## tetragonal AlNi$_{2}$Ge (No. 123)
DFT-LDA results
unit cell volume (4 atoms): 46.51 Å³

## tetragonal PtCu (No. 123)
CHGNet 0.3.0 (machine-learned potential) results
unit cell volume: 27.82 Å³
number of atoms in the cell: 2
volume per atom: 13.91 Å³

## Cs2LiAgCl4 (P4mm)
DFT (r2SCAN) results
unit cell volume (Z = 1): 241.2 Å³

## defect chalcopyrite Al$_{2}$HgS$_{4}$
hybrid DFT (HSE06) results
unit cell volume: 319.6 Å³
number of formula units Z: 2